DFT results

Task: estimate the HSE result for cubic LuO (Fm-3m).
Answer: calculated band gap 0.00 eV

Q: What does HSE give for rhombohedral LiBiTe2 (R-3m)?
A: The calculated band gap is 1.58 eV.